First-principles data

Within DFT-HSE06, K3CuTe2 [R-3c] is found to have a volume of the conventional unit cell (hexagonal axes) of 1491 Å³ and a number of formula units Z of 6. τ-boride Ta₂Ni₂₁B₆ was studied in DFT-r2SCAN, where its volume of the conventional unit cell (116 atoms) equals 1133 Å³ and its volume per atom equals 9.770 Å³. Within DFT-PBE, Cr5MnB4 [P4/m] is found to have a volume of the conventional unit cell of 89.10 Å³, a number of atoms in the cell of 10 and a volume per atom of 8.910 Å³. MgPtAs₂ [R3m, #160] was studied in DFT-PBE, where its volume of the conventional unit cell (hexagonal axes) equals 295.2 Å³ and its number of atoms in the cell equals 12. Within DFT-PBE, w-BN is found to have a volume of the conventional unit cell of 23.87 Å³ and a number of formula units Z of 2. Within DFT-r2SCAN, TiCr₂AlC₂ [P6₃/mmc, #194] (remark: doubtful) is found to have a volume of the conventional unit cell (12 atoms) of 136.0 Å³. Within TPSSh, BaMgTe2 [P4/mmm] is found to have a volume of the conventional unit cell of 146.2 Å³, a number of atoms in the cell of 4 and a volume per atom of 36.54 Å³. Within DFT-PBE, CuGaO₂ [R3m, #160] is found to have a volume of the conventional unit cell (hexagonal axes) of 150.7 Å³, a number of atoms in the cell of 12 and a volume per atom of 12.55 Å³. Y₁₁Fe₄Ga₉ [Cmmm, #65] was studied in DFT-r2SCAN, where its volume of the conventional unit cell equals 1026 Å³, its number of atoms in the cell equals 48 and its volume per atom equals 21.37 Å³. LiLuO2 [I41/amd] was studied in DFT-PBEsol, where its volume of the conventional unit cell equals 187.8 Å³ and its number of atoms in the cell equals 16. Ti₂SiGe [C2/m, #12] was studied in AM05, where its volume of the conventional unit cell (8 atoms) equals 118.5 Å³. ZnSiN₂ [P3m1, #156] was studied in PET-MAD-S 1.6+D3(BJ) (machine-learned potential), where its volume of the conventional unit cell equals 41.26 Å³ and its number of atoms in the cell equals 4. BiGaS₃ [Ama2, #40] was studied in r2SCAN+rVV10, where its volume of the conventional unit cell (20 atoms) equals 511.0 Å³. IrPd₂ [I4/mmm, #139] was studied in DFT-PBEsol, where its volume of the conventional unit cell equals 86.10 Å³, its number of atoms in the cell equals 6 and its volume per atom equals 14.35 Å³. MnBeAs [Pnma, #62] was studied in r2SCAN+rVV10, where its volume of the conventional unit cell (12 atoms) equals 163.2 Å³ and its volume per atom equals 13.60 Å³. Within PET-OMat-S (machine-learned potential), TiMoAl₂ [P4/mmm, #123] is found to have a volume of the conventional unit cell of 63.01 Å³ and a number of atoms in the cell of 4. LuMoO₄Br [P1̄, #2] was studied in DFT-r2SCAN, where its volume of the conventional unit cell (Z = 2) equals 240.5 Å³. Within DFT-HSE06, AgAl [Pnma, #62] is found to have a volume of the conventional unit cell (8 atoms) of 138.4 Å³. 1T-SnSe₂ [P3̄m1, #164] was studied in DFT (LDA), where its volume of the conventional unit cell (3 atoms) equals 73.56 Å³. Within DFT-r2SCAN, Zn2GaV3O11 [P-1] is found to have a volume of the conventional unit cell (34 atoms) of 407.7 Å³. RbScS₂ [R3m, #160] was studied in DFT-HSE06, where its volume of the conventional unit cell (hexagonal axes, Z = 3) equals 292.7 Å³ and its volume per atom equals 24.39 Å³. Within DFT-r2SCAN, YAg₂Zn₉ [R3̄m, #166] is found to have a volume of the conventional unit cell (hexagonal axes) of 567.4 Å³ and a number of formula units Z of 3. SrCaAu₂Ga₂ [C2/m, #12] was studied in DFT-PBEsol, where its volume of the conventional unit cell equals 269.8 Å³ and its number of formula units Z equals 2. Within MACE-MPA-0 (machine-learned potential), AsO₂ [C2/c, #15] is found to have a volume of the conventional unit cell of 271.3 Å³, a number of formula units Z of 8 and a volume per atom of 11.30 Å³. CoCrO(PO₄) [C2/c, #15] was studied in DFT-r2SCAN, where its volume of the conventional unit cell (Z = 4) equals 342.7 Å³. Cd₂MgZn₃S₆ [P1, #1] was studied in r2SCAN+D3(BJ), where its volume of the conventional unit cell (12 atoms) equals 258.4 Å³ and its volume per atom equals 21.53 Å³. Within SevenNet-l3i5 (machine-learned potential), Mg2GeO4 [Fd-3m] is found to have a volume of the conventional unit cell of 582.1 Å³, a number of formula units Z of 8 and a volume per atom of 10.39 Å³. Within PET-OMat-S (machine-learned potential), Ba₂FeLi [R3m, #160] (remark: not the ground state) is found to have a volume of the conventional unit cell (hexagonal axes, Z = 3) of 467.7 Å³. TaNb3Ru4Sb4 [P-43m] was studied in PET-OMAD-S (machine-learned potential), where its volume of the conventional unit cell equals 229.5 Å³ and its number of formula units Z equals 1. Within PET-OMat-S (machine-learned potential), HfTi₂MoC₂N₂ [P1, #1] is found to have a volume of the conventional unit cell (Z = 2) of 169.2 Å³. Within DFT-PBEsol, TiS₂ [Pbcn, #60] is found to have a volume of the conventional unit cell of 219.0 Å³, a number of formula units Z of 4 and a volume per atom of 18.25 Å³. CSi₃ [P3m1, #156] was studied in PET-OMAD-S (machine-learned potential), where its volume of the conventional unit cell (4 atoms) equals 57.97 Å³.